Within r2SCAN+U, Sr5Cr5O14 (Cm) is found to have a crystallographic density Dx of 5.07 g/cc, a signed distance to the hull of all other phases (positive above) of 15 meV per atom and a D(EF) of 0.32 per eV per atom.
TlInTe (P-3m1) was studied in r2SCAN+rVV10, where its crystallographic density Dx equals 7.64 g/cc, its signed distance to the hull of all other phases (positive above) equals 40 meV per atom, its cohesive energy equals 2.79 eV atom⁻¹ and its D(EF) equals 0.22 per eV per atom.
Sr2MgSbO6 (R-3) was studied in DFT (r2SCAN), where its crystallographic density Dx equals 5.43 g/cc.
a-Hf17.6Al13.2Si5.9O56.3N7 was studied in r2SCAN+rVV10 (remark: a learned potential made the glass), where its dens. equals 6.484 g/cc, its Young's modulus (Y) equals 149.192 GPa, its mean cation coordination number equals 5.267, its mean bond length equals 1.968 Å and its ΔEf equals -3.180 eV atom⁻¹.
Ca5Ga2Sb6 (Pbam) was studied in DFT (r2SCAN), where its crystallographic density Dx equals 4.68 g/cc, its signed distance to the hull of all other phases (positive above) equals -11 meV per atom and its cohesive energy equals 3.33 eV atom⁻¹. Experiment gives Ca5Ga2Sb6 (Pbam) a density of 4.7 g/cm³ (orthorhombic, from X-ray cell).
Within DFT (r2SCAN), AlB2-type NbB2 (P6/mmm) is found to have a crystallographic density Dx of 6.866 g/cc, a nearest-neighbor distance averaged over all atoms of 2.008 Å, a cell parameter a of 3.101 Å, a c of 3.325 Å and an average distance from the Nb site to its 12 nearest neighbors of 2.443 Å. As measured, it has a density of 6.97 g/cm³ (hexagonal) and a = 3.086, c = 3.318 Å (AlB2 type).
AgSbTeSe (P3m1) was studied in r2SCAN+rVV10, where its crystallographic density Dx equals 6.32 g/cc, its signed distance to the hull of all other phases (positive above) equals 53 meV per atom and its cohesive energy equals 2.92 eV atom⁻¹.
Within DFT (r2SCAN), LiNiAl2 (P4/mmm) is found to have a crystallographic density Dx of 3.82 g/cc, a signed distance to the hull of all other phases (positive above) of 85 meV per atom, a cohesive energy of 3.75 eV atom⁻¹ and a D(EF) of 0.23 per eV per atom.
Sc2NiAl (P4/mmm) was studied in DFT (r2SCAN), where its crystallographic density Dx equals 4.172 g/cc, its nearest-neighbor distance averaged over all atoms equals 2.788 Å, its cell parameter a equals 3.241 Å, its c equals 6.654 Å and its average distance from the Al site to its 12 nearest neighbors equals 3.033 Å.
L12 CrNi3 (Pm-3m) was studied in DFT (r2SCAN), where its crystallographic density Dx equals 8.62 g/cc.
CoNi5Si3 (Amm2) was studied in DFT (r2SCAN), where its crystallographic density Dx equals 7.56 g/cc and its signed distance to the hull of all other phases (positive above) equals 16 meV per atom.
Within DFT (r2SCAN), LaY2Co4Pb2 (C2/m) is found to have a crystallographic density Dx of 8.339 g/cc, a nearest-neighbor distance averaged over all atoms of 2.569 Å, a cell parameter a of 10.53 Å, a b-axis lattice constant of 4.214 Å, a c of 8.696 Å and a β (conventional cell) of 94.04 °.
Within DFT (r2SCAN), BaSrCaMgSi2O8 (P3m1) is found to have a crystallographic density Dx of 4.41 g/cc, a signed distance to the hull of all other phases (positive above) of 14 meV per atom and a cohesive energy of 6.07 eV atom⁻¹.
Within r2SCAN+rVV10, amorphous Ge50Ga20S30 (remark: a learned potential made the glass) is found to have a mass density ρm of 4.40 g/cc.
Within r2SCAN+rVV10, a-Si29Na3.9B2.9O64.2 (remark: a learned potential made the glass) is found to have a dens. of 2.249 g/cc, a Young's modulus (Y) of 56.829 GPa, a mean cation coordination number of 4.065, a mean bond length of 1.725 Å and a ΔEf of -2.892 eV atom⁻¹.
NiCoMoS4 (Pmmn) was studied in r2SCAN+rVV10, where its crystallographic density Dx equals 5.25 g/cc, its signed distance to the hull of all other phases (positive above) equals 45 meV per atom, its cohesive energy equals 4.70 eV atom⁻¹ and its D(EF) equals 0.42 per eV per atom.
Within DFT (r2SCAN), Sc3In5O12 (Ia-3d) is found to have a crystallographic density Dx of 5.88 g/cc, a signed distance to the hull of all other phases (positive above) of 297 meV per atom and a cohesive energy of 5.21 eV atom⁻¹.
Within DFT (r2SCAN), Zn3O(SO4)2 (P2_1/m) is found to have a crystallographic density Dx of 3.89 g/cc.
NdPaC2 (R-3m) was studied in hybrid DFT (HSE06), where its crystallographic density Dx equals 9.35 g/cc.
NiB (P63/mmc) was studied in DFT (PBEsol), where its crystallographic density Dx equals 7.09 g/cc, its signed distance to the hull of all other phases (positive above) equals 282 meV per atom and its D(EF) equals 0.41 per eV per atom. In experiments on NiB (orthorhombic, Cmcm), the density is 7.17 g/cm³ (theoretical density from lattice).
La2CuNiO6 (P-1) was studied in r2SCAN+U, where its crystallographic density Dx equals 7.22 g/cc.
TbIBr2 (C2/m) was studied in rev-vdW-DF2, where its crystallographic density Dx equals 4.92 g/cc and its signed distance to the hull of all other phases (positive above) equals 3 meV per atom.
PbCd6S7 (R3m) was studied in hybrid DFT (HSE06), where its crystallographic density Dx equals 4.902 g/cc, its nearest-neighbor distance averaged over all atoms equals 2.567 Å, its cell parameter a equals 4.189 Å, its c equals 73.97 Å and its average distance from the Pb site to its 4 nearest neighbors equals 2.832 Å.
Lu2InC (P63/mmc) was studied in DFT (r2SCAN), where its crystallographic density Dx equals 9.45 g/cc, its signed distance to the hull of all other phases (positive above) equals 19 meV per atom, its cohesive energy equals 5.26 eV atom⁻¹ and its D(EF) equals 0.38 per eV per atom.
Within DFT (r2SCAN), Ti2ON (P4/mmm) is found to have a crystallographic density Dx of 5.430 g/cc, a nearest-neighbor distance averaged over all atoms of 2.126 Å, a cell parameter a of 3.007 Å, a c of 4.253 Å and an average distance between N and its 6 nearest neighbours of 2.126 Å.
Within DFT (r2SCAN), Zr2Ga (I4/mcm) is found to have a crystallographic density Dx of 6.86 g/cc, a cohesive energy of 5.27 eV atom⁻¹ and a D(EF) of 0.85 per eV per atom.
Within r2SCAN+rVV10, amorphous Hf61Lu29Si10 oxide (remark: a learned potential made the glass) is found to have a dens. of 8.675 g/cc, a Young's modulus (Y) of 141.092 GPa, a mean cation coordination number of 6.101, a mean bond length of 2.116 Å and a ΔEf of -3.668 eV atom⁻¹.
Within r2SCAN+rVV10, ZnCrTiSe3S (Imm2) is found to have a crystallographic density Dx of 5.09 g/cc, a signed distance to the hull of all other phases (positive above) of 44 meV per atom and a cohesive energy of 4.14 eV atom⁻¹.
Within r2SCAN+rVV10, a-Si19.3Al8.9B5Ti2.5O64.3 (remark: a learned potential made the glass) is found to have a mass density ρm of 2.36 g/cc.
Within r2SCAN+rVV10, amorphous gallium-germanium-selenium (5 at.% Ga, 10 at.% Ge and 85 at.% Se) (remark: a learned potential made the glass) is found to have a mass density ρm of 4.23 g/cc.
CoPt2Te4 (Fd-3m) was studied in r2SCAN+rVV10, where its crystallographic density Dx equals 9.70 g/cc, its signed distance to the hull of all other phases (positive above) equals 119 meV per atom, its cohesive energy equals 4.14 eV atom⁻¹ and its D(EF) equals 0.41 per eV per atom.
Within DFT (r2SCAN), Al2In2BiAsSb2 (Fmm2) is found to have a crystallographic density Dx of 5.423 g/cc, a nearest-neighbor distance averaged over all atoms of 2.620 Å, a cell parameter a of 8.886 Å, a b-axis lattice constant of 8.902 Å, a c of 12.56 Å and an average distance from the Bi site to its 4 nearest neighbors of 2.828 Å.